First-principles data

crystal & symmetry & functional & electron-phonon coupling constant λ & electron mean free path at 300 K [nm] & measured \\
\hline
In & Cmcm & GGA-PBEsol & 1.269 & 6.482 & In (fct, I4/mmm): electron–phonon coupling constant = 0.834 (tunnelling spectroscopy) \\
intermetallic NbMoAgAl$_5$ & Pmm2, orthorhombic & r2SCAN meta-GGA & 0.199 & 8.194 & - \\
intermetallic Ti$_4$Mo$_3$Rh & Pmmm, orthorhombic & r2SCAN meta-GGA & 1.004 & 2.527 & - \\